Computed values

Pt2Mo-type VNi2 (space group Immm); DFT (r2SCAN); hull distance: 0.0 meV per atom; cohesive energy (E_coh): 4.88 eV per atom; electronic density of states at the Fermi level N(EF): 0.82 per eV per atom; band-structure Sommerfeld coefficient γ_band: 5.82 mJ/(mol K²); density ρ: 8.39 g/cm³
tetragonal La₅SnBi₄ intermetallic (space group I4/m); r²SCAN+rVV10; hull distance: 59 meV per atom; cohesive energy (E_coh): 4.65 eV per atom; electronic density of states at the Fermi level N(EF): 0.49 per eV per atom; band-structure Sommerfeld coefficient γ_band: 11.6 mJ/(mol K²); density ρ: 7.59 g/cm³; ΔEf with SOC: -1.184 eV per atom
CoGaGe (space group Pnma); DFT (r2SCAN); hull distance: 64 meV per atom; cohesive energy (E_coh): 3.89 eV per atom; electronic density of states at the Fermi level N(EF): 0.61 per eV per atom; band-structure Sommerfeld coefficient γ_band: 4.35 mJ/(mol K²); density ρ: 7.75 g/cm³
tetragonal Ca₂Co intermetallic (space group I4/mmm); DFT (r2SCAN); hull distance: 260 meV per atom; cohesive energy (E_coh): 2.70 eV per atom; electronic density of states at the Fermi level N(EF): 0.66 per eV per atom; band-structure Sommerfeld coefficient γ_band: 4.62 mJ/(mol K²); density ρ: 2.75 g/cm³
NiMnSe4 (space group P2/m); r²SCAN+rVV10; hull distance: 35 meV per atom; cohesive energy (E_coh): 3.68 eV per atom; electronic density of states at the Fermi level N(EF): 0.31 per eV per atom; band-structure Sommerfeld coefficient γ_band: 4.32 mJ/(mol K²); density ρ: 6.08 g/cm³
tetragonal NbRhGa₂ intermetallic (space group P4/mmm); DFT (r2SCAN); hull distance: 72 meV per atom; cohesive energy (E_coh): 4.90 eV per atom; electronic density of states at the Fermi level N(EF): 0.39 per eV per atom; band-structure Sommerfeld coefficient γ_band: 3.68 mJ/(mol K²); density ρ: 9.32 g/cm³
rutile NbO2 (space group P42/mnm); DFT (r2SCAN); hull distance: 51 meV per atom; cohesive energy (E_coh): 6.78 eV per atom; electronic density of states at the Fermi level N(EF): 0.48 per eV per atom; band-structure Sommerfeld coefficient γ_band: 3.39 mJ/(mol K²); density ρ: 5.87 g/cm³; vs observed: density = 5.9 g/cm³ (rutile type); NbO2 (tetragonal, I41/a): cohesive energy = 6.9272 eV per atom (0 K)
SrCu5In2 (space group Immm); DFT (r2SCAN); hull distance: 187 meV per atom; cohesive energy (E_coh): 3.30 eV per atom; electronic density of states at the Fermi level N(EF): 0.34 per eV per atom; band-structure Sommerfeld coefficient γ_band: 6.48 mJ/(mol K²); density ρ: 7.16 g/cm³
triclinic Pd₅Pt₂Ag₂ intermetallic (space group P1̄); DFT (r2SCAN); hull distance: 34 meV per atom; cohesive energy (E_coh): 4.20 eV per atom; electronic density of states at the Fermi level N(EF): 1.10 per eV per atom; band-structure Sommerfeld coefficient γ_band: 23.40 mJ/(mol K²); density ρ: 13.6 g/cm³; ΔEf with SOC: -0.027 eV per atom
tetragonal titanium tungsten phosphide (Ti₂WP₂) (space group P4/mbm); DFT (r2SCAN); hull distance: 129 meV per atom; cohesive energy (E_coh): 5.74 eV per atom; electronic density of states at the Fermi level N(EF): 0.50 per eV per atom; band-structure Sommerfeld coefficient γ_band: 5.85 mJ/(mol K²); density ρ: 8.06 g/cm³; ΔEf with SOC: -0.912 eV per atom
triclinic ytterbium vanadium fluoride (Yb₂VF₈) (space group P1̄); r²SCAN+U; hull distance: 0.0 meV per atom; electronic density of states at the Fermi level N(EF): 1.04 per eV per atom; band-structure Sommerfeld coefficient γ_band: 26.8 mJ/(mol K²); density ρ: 6.33 g/cm³; ΔEf with SOC: -3.904 eV per atom
orthorhombic ordered Ba₀.₅Ca₀.₅Pd (space group Amm2); DFT (r2SCAN); hull distance: 40 meV per atom; cohesive energy (E_coh): 3.67 eV per atom; electronic density of states at the Fermi level N(EF): 0.18 per eV per atom; band-structure Sommerfeld coefficient γ_band: 0.86 mJ/(mol K²); density ρ: 6.00 g/cm³
tetragonal Mg₄PdIn intermetallic (space group I4/mcm); DFT (r2SCAN); hull distance: 51 meV per atom; cohesive energy (E_coh): 2.52 eV per atom; electronic density of states at the Fermi level N(EF): 0.32 per eV per atom; band-structure Sommerfeld coefficient γ_band: 4.50 mJ/(mol K²); density ρ: 4.14 g/cm³
Ba5Si (space group C2/m); DFT (r2SCAN); hull distance: 70 meV per atom; cohesive energy (E_coh): 2.63 eV per atom; electronic density of states at the Fermi level N(EF): 0.59 per eV per atom; band-structure Sommerfeld coefficient γ_band: 8.40 mJ/(mol K²); density ρ: 3.60 g/cm³
orthorhombic SnAgTeSe₄ (space group Imma); r²SCAN+rVV10; hull distance: 89 meV per atom; cohesive energy (E_coh): 2.99 eV per atom; electronic density of states at the Fermi level N(EF): 0.37 per eV per atom; band-structure Sommerfeld coefficient γ_band: 6.16 mJ/(mol K²); density ρ: 5.92 g/cm³; ΔEf with SOC: -0.133 eV per atom
LaMg3Ag2 (space group C2/m); DFT (r2SCAN); hull distance: 58 meV per atom; cohesive energy (E_coh): 2.64 eV per atom; electronic density of states at the Fermi level N(EF): 0.72 per eV per atom; band-structure Sommerfeld coefficient γ_band: 10.20 mJ/(mol K²); density ρ: 4.97 g/cm³
Gd4Ni2Zn3 (space group P2/m); DFT (r2SCAN); hull distance: 24 meV per atom; cohesive energy (E_coh): 3.65 eV per atom; electronic density of states at the Fermi level N(EF): 0.58 per eV per atom; band-structure Sommerfeld coefficient γ_band: 12.24 mJ/(mol K²); density ρ: 8.32 g/cm³
orthorhombic platinum vanadium selenide (PtVSe₅) (space group Cmcm); r²SCAN+rVV10; hull distance: 96 meV per atom; cohesive energy (E_coh): 3.97 eV per atom; electronic density of states at the Fermi level N(EF): 0.21 per eV per atom; band-structure Sommerfeld coefficient γ_band: 3.43 mJ/(mol K²); density ρ: 7.12 g/cm³; ΔEf with SOC: -0.458 eV per atom
trigonal cesium potassium yttrium fluoride (Cs₃K₂YF₉) (space group P3̄m1); DFT (r2SCAN); hull distance: 64 meV per atom; cohesive energy (E_coh): 4.19 eV per atom; electronic density of states at the Fermi level N(EF): 0.50 per eV per atom; band-structure Sommerfeld coefficient γ_band: 17.7 mJ/(mol K²); density ρ: 3.71 g/cm³
VRh4Zn2Sn (space group P4/mmm); DFT (r2SCAN); hull distance: 28 meV per atom; cohesive energy (E_coh): 4.58 eV per atom; electronic density of states at the Fermi level N(EF): 0.27 per eV per atom; band-structure Sommerfeld coefficient γ_band: 5.04 mJ/(mol K²); density ρ: 10.39 g/cm³; ΔEf with SOC: -0.493 eV per atom
tetragonal yttrium nickel gallium germanide (Y₂Ni₂Ga₇Ge) (space group I4mm); DFT (r2SCAN); hull distance: 16 meV per atom; cohesive energy (E_coh): 3.99 eV per atom; electronic density of states at the Fermi level N(EF): 0.31 per eV per atom; band-structure Sommerfeld coefficient γ_band: 8.8 mJ/(mol K²); density ρ: 6.85 g/cm³
hexagonal scandium gold aluminum germanide (Sc₃AuAl₃Ge₂) (space group P6̄2m); DFT (r2SCAN); hull distance: 0.0 meV per atom; cohesive energy (E_coh): 4.51 eV per atom; electronic density of states at the Fermi level N(EF): 0.60 per eV per atom; band-structure Sommerfeld coefficient γ_band: 12.69 mJ/(mol K²); density ρ: 5.76 g/cm³; ΔEf with SOC: -0.743 eV per atom
tetragonal LiTa₂Ru₃ intermetallic (space group P4/mmm); DFT (r2SCAN); hull distance: 0.0 meV per atom; cohesive energy (E_coh): 6.42 eV per atom; electronic density of states at the Fermi level N(EF): 0.26 per eV per atom; band-structure Sommerfeld coefficient γ_band: 3.66 mJ/(mol K²); density ρ: 12.68 g/cm³; ΔEf with SOC: -0.359 eV per atom
Zr5Co2Au2 (space group Cmce); DFT (r2SCAN); hull distance: 96 meV per atom; cohesive energy (E_coh): 5.30 eV per atom; electronic density of states at the Fermi level N(EF): 0.87 per eV per atom; band-structure Sommerfeld coefficient γ_band: 18.36 mJ/(mol K²); density ρ: 9.34 g/cm³; ΔEf with SOC: -0.348 eV per atom